Computed values

H4O6P2Sr (space group P-1) was studied in r2SCAN+rVV10, where its vibrational entropy at 50 K equals 18 J/(mol K), its vibrational entropy at 100 K equals 60 J/(mol K), its vibrational entropy at 200 K equals 138 J/(mol K), its vibrational entropy at 298 K equals 199 J/(mol K), its vibrational entropy at 600 K equals 344 J/(mol K) and its vibrational entropy at 1000 K equals 477 J/(mol K). Within r2SCAN meta-GGA, GaTaO4 (space group Cmmm) is found to have a vibrational entropy at 50 K of 7.2 J/(mol K), a vibrational entropy at 100 K of 25.8 J/(mol K), a vibrational entropy at 200 K of 70.2 J/(mol K), a vibrational entropy at 298 K of 109.8 J/(mol K), a vibrational entropy at 600 K of 198.0 J/(mol K) and a vibrational entropy at 1000 K of 270.6 J/(mol K).